PBEsol predicts that Mg2Sn4Se5Te (space group P3m1) has a unit cell volume of 304.8 Å³ and a number of formula units Z of 1.

r2SCAN gives cubic ScPb2TaO6 a unit cell volume (Z = 4) of 540.5 Å³.

r2SCAN+U gives Ba2CoWO6 (space group Fm-3m) a unit cell volume (40 atoms) of 536.4 Å³.

r2SCAN predicts that SrSb2Te4 (space group P21/m) has a unit cell volume of 546.8 Å³, a number of atoms in the cell of 14 and a volume per atom of 39.06 Å³.

r2SCAN predicts that LuSc3(BO3)4 (space group P-1) has a volume of the unit cell (20 atoms) of 206.4 Å³.

r2SCAN predicts that SOD-ZnO has a cell volume of 173.8 Å³, a number of formula units Z of 6 and a volume per atom of 14.48 Å³.

PBE+U gives Sr2HfVO6 (space group P-1) a unit-cell volume (Z = 1) of 129.4 Å³ and a volume per atom of 12.94 Å³.

PW91 predicts that B19 MoIr has a unit cell volume of 59.91 Å³ and a number of atoms in the cell of 4.